{"formula": "Pt5Mo", "sg": "No. 65", "xc": "EAM (force field)", "lowest optical phonon at the zone centre (negative if imaginary) [cm⁻¹]": 83.38}